Simulation summary

formula & space group & case & experimental value & functional & remark & static k value \\
\hline
K$_3$AgSe$_2$ & #167 & - & - & r²SCAN+rVV10 & - & 6.0 \\
MgGeSn2O6 & R3 & - & - & DFT (PBE) & - & 25.4 \\
MgZnO2 & P-4m2 & +2% biaxial strain in the (001) plane, other dimensions held & - & DFT (PBE) & - & 8.3 \\
Li$_3$Y(BO$_3$)$_2$ & #14 & - & - & r2SCAN meta-GGA & - & 9.8 \\
GeSiO$_4$ & #65 & +0.8% (001) biaxial strain & - & DFT (PBEsol) & - & 12.8 \\
anatase HfO$_2$ & - & - & HfO2 (phase not stated): static permittivity 25 (bulk value) & DFT (PBEsol) & - & 12.8 \\
ScInN$_2$ & #123 & (001) plane strained biaxially by -3%, remaining dimensions unchanged & - & DFT (PBEsol) & doubtful & 47.7 \\
CaPb$_2$Cl$_6$ & #139 & - & - & r²SCAN+rVV10 & - & 18.8 \\
RbKO & #216 & - & - & DFT (PBEsol) & - & 9.6 \\
ThO2 & Pnma & - & ThO2 (Fm-3m): static permittivity 18.9 (298 K) & DFT (PBEsol) & - & 35.7 \\
Sn6TaOF15 & Cc & - & - & r²SCAN+rVV10 & - & 20.9 \\
Mg$_2$Zn$_2$SiGeO$_8$ & #44 & - & - & DFT (PBE) & - & 10.9 \\
LuGaO$_3$ & #161 & - & - & DFT (PBEsol) & - & 15.4 \\
alpha-Li$_2$O & - & - & static permittivity 6 (at 7-15 GHz, before irradiation, microwave cavity perturbation) & DFT (PBEsol) & - & 7.4 \\
Na$_3$NbO$_4$ & #12 & - & - & r2SCAN meta-GGA & - & 13.2 \\
LiPF$_6$ & #148 & - & - & r²SCAN+rVV10 & - & 4.8 \\